DFT results

Ag$_2$In$_4$Sc (P4/mmm, no. 123)
functional: r²SCAN
formation enthalpy: -0.24 eV atom⁻¹

Cl$_2$F$_2$In$_2$Zn (C2/m, no. 12)
functional: r²SCAN+rVV10
valence band DOS mass: 1.3 m_0
effective density of states for holes at room temperature: 3.8e+19 cm^-3
energy separation between the two highest valence bands: 1.15 eV

(10$\bar{1}$3) ε-NNb surface
functional: r²SCAN
electron work function: 3.29 eV
expt.: NNb (phase not stated): work function = 3.92 eV

Al$_2$NTa$_3$ (P4$_1$32, no. 213), interstitial C
functional: r²SCAN
volume change on inserting one C atom: 10.4 Å3
net cell magnetic moment change ΔM for one added C atom: 0.00 μ_B

Ca$_5$Cl$_{16}$Mn$_3$ (Cm, no. 8)
functional: r²SCAN+U+rVV10
valence band edge splitting ΔE$_v$ between spin channels: 0.09 eV
width of the fully spin-polarized energy window above the CBM: 0.17 eV

CaS$_4$Y$_2$ (Pnma, no. 62), Cl-on-S substitution, Wyck. 4c, x/a = 0.03, y/b = 0.25, z/c = 0.88
functional: HSE
remark: further charges may be stable
ε(0/+) − E$_v$: 2.43 eV
E$_c$ − ε(0/+): 0.03 eV

SrV$_{0.25}$Ge$_{0.75}$O$_3$ (Pm$\bar{3}$m, no. 221), statistically disordered mixed crystal
functional: r²SCAN+U
atomic volume: 11.1 A^3/atom

(210) Ni$_4$ZnZr surface (F$\bar{4}$3m, no. 216), non-spin-polarized
functional: r²SCAN
specific surface energy: 2.35 J/m^2

C$_2$Er$_2$Se (C2/c, no. 15)
functional: r²SCAN
remark: 4f moments left out
magnetic moment per atom: 0.00 μ_B/atom

Al$_5$Ba$_5$Si (P$\bar{6}$m2, no. 187)
functional: r²SCAN
bulk modulus B: 33 GPa

K3GdV2O8 (P21/m)
functional: r²SCAN
remark: without LO-TO splitting
highest phonon wavenumber at q = 0 (without LO–TO splitting): 925 1/cm

Sr2SCl2 (R-3m)
functional: PET-OMAD-S+D3(BJ) (machine-learned potential)
lowest Γ-point phonon frequency excluding acoustic modes (imaginary reported as negative): 76.04 1/cm